Compound  Symmetry  Method  Result
BeAlSiPN2  Cc  r2SCAN  unit cell volume (24 atoms) 273.0 Å³
Ta4Al2CN  P-3m1  TPSS  unit cell volume (8 atoms) 112.5 Å³
Cs2InBiI6  R-3  r²SCAN+D3(BJ)  unit cell volume (hexagonal axes, 30 atoms) 1440 Å³
BaCoF6  R-3m  r²SCAN+rVV10  unit cell volume (hexagonal axes) 329.2 Å³; number of formula units Z 3; volume per atom 13.72 Å³
cadmium thioindate  Fd-3m  PBE  unit cell volume (Z = 8) 1336 Å³
lanthanum dititanate  C2/m  LDA  unit cell volume (Z = 2) 347.1 Å³
Sc2I2Cl  C2/m  r²SCAN+rVV10  unit cell volume (20 atoms) 626.0 Å³
Li2MgC2O6  R-3  PBEsol  unit cell volume (hexagonal axes) 300.1 Å³; number of formula units Z 3
ordered Cd0.5Zn0.5Se  P3m1  r2SCAN  unit cell volume 102.4 Å³; number of atoms in the cell 4
HfNb2WC3  R3m  vdW-DF  unit cell volume (hexagonal axes) 271.1 Å³; number of formula units Z 3; volume per atom 12.91 Å³
Sc4ZrTi3In4  C2/m  PBEsol  unit cell volume 494.2 Å³; number of atoms in the cell 24
TaNb2VO10  Pm  PBE+D3(BJ)  unit cell volume (Z = 1) 172.7 Å³
ordered Cd0.5Hg0.5Te  Pmn2_1  r2SCAN  unit cell volume (8 atoms) 298.5 Å³
Ti2MoHg  Fm-3m  r2SCAN  unit cell volume (16 atoms) 268.8 Å³
MgHfZrN3  C2/m  r2SCAN  unit cell volume (Z = 4) 274.6 Å³; volume per atom 11.44 Å³
CaY2ZrS6  C2/m  r²SCAN+rVV10  unit cell volume 504.8 Å³; number of atoms in the cell 20
dmitryivanovite (calcium monoaluminate)  -  r2SCAN  unit cell volume 697.8 Å³; number of formula units Z 8
alpha-thorium chloride  -  r2SCAN  unit cell volume (Z = 4) 546.8 Å³; volume per atom 27.34 Å³
Ni2PtSi6  C2/c  r2SCAN  unit cell volume 505.4 Å³; number of atoms in the cell 36
SnOSe  P2_13  PBEsol  unit cell volume (Z = 4) 205.5 Å³
Sc3Mg2Hf2  Cmmm  r2SCAN  unit cell volume (Z = 2) 328.7 Å³
SrMg2N2  P-3m1  HSE06  unit cell volume 71.25 Å³; number of atoms in the cell 5; volume per atom 14.25 Å³
MgLuYAl  F-43m  N12-SX  unit cell volume (16 atoms) 382.7 Å³; volume per atom 23.92 Å³
ThZn4Ga3  P4/mmm  r2SCAN  unit cell volume (8 atoms) 144.3 Å³; volume per atom 18.04 Å³